Calculated properties

Calculations on monoclinic Li4PtHfO6 (space group #5) with r²SCAN yield a Vzz at the Hf nucleus of 4.25 ×10²¹ V/m², a ηQ(Hf) of 0.47, an absolute value of eQV_zz/h at the hafnium nucleus of 346 MHz and a highest NQR transition frequency for Hf of 72.5 MHz. Calculations on trigonal BiPdSbO6 (space group #149) with r²SCAN yield a Vzz at the Bi nucleus of -12.8 ×10²¹ V/m², a ηQ(Bi) of 0.00, an absolute value of eQV_zz/h at the bismuth nucleus of 130 MHz, a highest NQR transition frequency for Bi of 21.7 MHz, a Vzz at the Sb nucleus of 5.87 ×10²¹ V/m² and a ηQ(Sb) of 0.00. Calculations on YTiF7 (space group P21/c) with r²SCAN yield a Vzz at the Y nucleus of -4.99 ×10²¹ V/m², a ηQ(Y) of 0.34, a Vzz at the Ti nucleus of -0.84 ×10²¹ V/m², a ηQ(Ti) of 0.22, an absolute value of eQV_zz/h at the titanium nucleus of 5.02 MHz and a highest NQR transition frequency for Ti of 1.07 MHz. With r²SCAN+rVV10, we obtain for CuPS3 (space group R-3) a Vzz at the Cu nucleus of -0.36 ×10²¹ V/m², a ηQ(Cu) of 0.00, an absolute value of eQV_zz/h at the copper nucleus of 1.92 MHz, a highest NQR transition frequency for Cu of 0.962 MHz, a Vzz at the P nucleus of -1.43 ×10²¹ V/m² and a ηQ(P) of 0.00. Calculations on Ba2Pd4SnGe3 (space group P-4m2) with r²SCAN yield a Vzz at the Ba nucleus of 1.36 ×10²¹ V/m², a ηQ(Ba) of 0.86, an absolute value of eQV_zz/h at the barium nucleus of 7.77 MHz, a highest NQR transition frequency for Ba of 4.33 MHz, a Vzz at the Sn nucleus of -17.3 ×10²¹ V/m² and a ηQ(Sn) of 0.00. Calculations on KTlRuO4 (space group P-1) with r²SCAN+rVV10 yield a Vzz at the K nucleus of -2.12 ×10²¹ V/m², a ηQ(K) of 0.56, an absolute value of eQV_zz/h at the potassium nucleus of 3.09 MHz, a highest NQR transition frequency for K of 1.62 MHz, a Vzz at the Tl nucleus of -10.7 ×10²¹ V/m² and a ηQ(Tl) of 0.83. Calculations on MnBPO (space group Pmc21) with r²SCAN yield a Vzz at the Mn nucleus of 13.9 ×10²¹ V/m², a ηQ(Mn) of 0.63, an absolute value of eQV_zz/h at the manganese nucleus of 111 MHz, a highest NQR transition frequency for Mn of 31.3 MHz, a Vzz at the B nucleus of 0.38 ×10²¹ V/m² and a ηQ(B) of 0.29. With r²SCAN+rVV10, we obtain for monoclinic TaNi2TeSe2 (space group #11) a Vzz at the Ta nucleus of -14.6 ×10²¹ V/m², a ηQ(Ta) of 0.32, an absolute value of eQV_zz/h at the tantalum nucleus of 1117 MHz, a highest NQR transition frequency for Ta of 237 MHz, a Vzz at the Te nucleus of -23.6 ×10²¹ V/m² and a ηQ(Te) of 0.17.